Calculated properties

1. silver zirconium indium carbide AgZr4InC2 (P-6m2, No. 187): AM05 unit cell volume (8 atoms) 139.5 Å³
2. BaPb2As2O8 (P1, No. 1): PBEsol cell volume V (13 atoms) 198.3 Å³, volume per atom 15.25 Å³
3. gold bismuth fluoride AuBiF4 (Cmmm, No. 65): LDA (remark: doubtful: it relaxed to a cell whose proportions differ from the given one's by over 8%) unit cell volume 209.8 Å³, number of atoms in the cell 12
4. copper aluminum molybdenum oxide CuAlMo2O8 (C2/c, No. 15): r2SCAN unit cell volume 493.9 Å³, number of atoms in the cell 48
5. Zr2SiGeO8 (I-4, No. 82): PBEsol unit-cell volume 242.5 Å³, number of formula units Z 2, volume per atom 10.10 Å³
6. calcium nickel selenide CaNi3Se4 (R-3m, No. 166): r2SCAN volume of the unit cell (hexagonal axes, 24 atoms) 441.1 Å³
7. hafnium titanium oxide HfTiO4 (Pmn21, No. 31): PET-OMAD-S (machine-learned potential) unit cell volume 221.9 Å³, number of atoms in the cell 12, volume per atom 18.49 Å³
8. SiS2-type BeCl2: PET-OMAD-S+D3(BJ) (machine-learned potential) unit cell volume 248.8 Å³, number of atoms in the cell 12, volume per atom 20.73 Å³